DFT results

Within r²SCAN+rVV10, a tetragonal ZrSiSe(001)/cubic perovskite KMgH3(100) stack (remark: this method failed a lab check: work of separation) is found to have a separation work of 0.22 J/m^2. Within r²SCAN+rVV10, C2/c ZnSiO3(100) on P312 SrGeTeO6(11-20), fit 2 is found to have a separation work of 1.15 J/m^2, a shortest interatomic distance across the interface of 1.95 Å and an interface dipole of -0.725 eV. Within r²SCAN+rVV10, P63/mmc Ta2GaC(0001) on P21/m V2O5(001) (remark: this method failed a lab check: work of separation) is found to have a separation work of 4.00 J/m^2. Within r²SCAN+rVV10, a cubic NaF(100)/rhombohedral BaSiF6(10-10) stack is found to have a separation work of 0.327 J/m^2, a shortest interatomic distance across the interface of 2.20 Å and an interface dipole of -1.15 eV. a rhombohedral KNdS2(0001)/cubic BaSnO3(100) stack, fit 2 was studied in r²SCAN+rVV10, where its separation work equals 0.715 J/m^2, its shortest interatomic distance across the interface equals 2.71 Å and its interface dipole equals -2.46 eV. Within r²SCAN+rVV10, a hexagonal Mg(10-10)/monoclinic Zn3Mo2O9(001) stack (remark: this method failed a lab check: work of separation) is found to have a separation work of 2.22 J/m^2. a cubic SnTe(110)/half-Heusler YPtSb(110) stack was studied in r²SCAN+rVV10, where its separation work equals 1.55 J/m^2, its shortest interatomic distance across the interface equals 2.79 Å and its interface dipole equals 0.541 eV. a monoclinic CuAl(001)/tetragonal PrOI(001) stack was studied in r²SCAN+rVV10 (remark: this method failed a lab check: work of separation), where its separation work equals 0.39 J/m^2. Within r²SCAN+rVV10, a rhombohedral LiNbO3(11-20)/monoclinic ZrO2(110) stack is found to have a separation work of 2.06 J/m^2, a shortest interatomic distance across the interface of 2.00 Å and an interface dipole of 1.29 eV. Within r²SCAN+rVV10, P42/mnm MgF2(110) on Pm-3m SrTiO3(100) is found to have a separation work of 0.827 J/m^2, a shortest interatomic distance across the interface of 1.99 Å and an interface dipole of 0.769 eV. Within r²SCAN+rVV10, a rhombohedral CrGeTe3(0001)/trigonal La2O3(0001) stack is found to have a separation work of 0.43 J/m^2, a shortest interatomic distance across the interface of 3.36 Å and an interface dipole of -0.10 eV. Within r²SCAN+rVV10, a body-centered cubic Nb(110)/orthorhombic LaLuO3(100) stack (remark: this method failed a lab check: work of separation) is found to have a separation work of 2.00 J/m^2. a tetragonal CuAl2(110)/hexagonal LaSeF(0001) stack was studied in r²SCAN+rVV10 (remark: this method failed a lab check: work of separation), where its separation work equals 0.83 J/m^2. Within r²SCAN+rVV10, a bcc Cr(110)/cubic GaSb(110) stack (remark: this method failed a lab check: work of separation) is found to have a separation work of 2.37 J/m^2. a monoclinic Sb2AsS2(20-1)/loellingite FeAs2(001) stack was studied in r²SCAN+rVV10, where its separation work equals 1.00 J/m^2, its shortest interatomic distance across the interface equals 2.31 Å and its interface dipole equals -0.25 eV. a tetragonal Ba2SnO4(001)/cubic PbS(100) stack was studied in r²SCAN+rVV10, where its separation work equals 0.883 J/m^2, its shortest interatomic distance across the interface equals 2.69 Å and its interface dipole equals -2.06 eV. a cubic InAs(111)A/rhombohedral Bi2Te2Se(0001) stack was studied in r²SCAN+rVV10, where its separation work equals 0.383 J/m^2 and its shortest interatomic distance across the interface equals 3.20 Å. Within r²SCAN+rVV10, a cubic Rb2S(111)/B2 TlCl(110) stack, fit 2 is found to have a separation work of 0.384 J/m^2, a shortest interatomic distance across the interface of 2.82 Å and an interface dipole of -2.05 eV. Within r²SCAN+rVV10, Pm-3m CsCl(110) on F-43m BAs(110) is found to have a separation work of 0.25 J/m^2, a shortest interatomic distance across the interface of 3.62 Å and an interface dipole of -0.49 eV. TiN(001) on NiSi2(110) was studied in r²SCAN+rVV10, where its ideal work of separation (W_sep) equals 1.66 J/m^2, its adhesion work (no more than twice the surface energy of the metal) equals 1.66 J/m^2, its equilibrium contact angle equals 94 degrees and its equilibrium interface separation deq equals 2.53 Å. a hexagonal MnAs(10-10)/body-centered cubic Nb(110) stack was studied in r²SCAN+rVV10, where its separation work equals 2.96 J/m^2, its shortest interatomic distance across the interface equals 2.50 Å and its work function of the film minus that of the substrate equals 0.192 eV. Within r²SCAN+rVV10, a tetragonal RuIn3(101)/monoclinic ZrS3(001) stack is found to have a separation work of 0.81 J/m^2, a shortest interatomic distance across the interface of 2.44 Å and an interface dipole of -0.61 eV. Within r²SCAN+rVV10, Fm-3m KF(100) on Cm AlGa3N4(010) [wurtzite (11-20)] is found to have a separation work of 1.05 J/m^2, a shortest interatomic distance across the interface of 1.82 Å and an interface dipole of -3.44 eV. Within r²SCAN+rVV10, an orthorhombic WTe2(001)/face-centered cubic Au(111) stack is found to have a separation work of 0.792 J/m^2, a shortest interatomic distance across the interface of 2.74 Å and a work function of the film minus that of the substrate of -0.544 eV. Within r²SCAN+rVV10, a face-centered cubic Pb(110)/orthorhombic FeAl3Si2(001) stack, fit 4 is found to have a separation work of 1.53 J/m^2, a shortest interatomic distance across the interface of 2.79 Å and a work function of the film minus that of the substrate of -0.795 eV. Within r²SCAN+rVV10, a tetragonal LaOCl(001)/cubic KMgF3(100) stack is found to have a separation work of 0.447 J/m^2, a shortest interatomic distance across the interface of 2.63 Å and an interface dipole of -0.549 eV. a trigonal Ta2C(0001)/hexagonal SrPd5(0001) stack was studied in r²SCAN+rVV10, where its separation work equals 5.38 J/m^2, its shortest interatomic distance across the interface equals 2.70 Å and its work function of the film minus that of the substrate equals -0.05 eV. a tetragonal BiOF(001)/monoclinic HfZrO4(001) [ferroelectric hafnia (100)] stack was studied in r²SCAN+rVV10, where its separation work equals 1.13 J/m^2, its shortest interatomic distance across the interface equals 2.24 Å and its interface dipole equals -1.52 eV. Within r²SCAN+rVV10, a wurtzite-stannite Cu2HgSiSe4(110)/triclinic HfZrO4(101) [baddeleyite (-101)] stack is found to have a separation work of 0.548 J/m^2, a shortest interatomic distance across the interface of 1.95 Å and an interface dipole of -0.0569 eV. Fd-3m Si(110) on F-43m AlSb(110) was studied in r²SCAN+rVV10, where its separation work equals 1.71 J/m^2, its shortest interatomic distance across the interface equals 2.40 Å and its interface dipole equals 0.439 eV. a cubic ZnS(110)/cubic AlP(110) stack was studied in r²SCAN+rVV10, where its separation work equals 1.86 J/m^2, its shortest interatomic distance across the interface equals 2.32 Å and its interface dipole equals -0.15 eV. a cubic YSb(100)/cubic YIr2(100) stack was studied in r²SCAN+rVV10, where its separation work equals 2.16 J/m^2, its shortest interatomic distance across the interface equals 2.59 Å and its work function of the film minus that of the substrate equals -0.633 eV.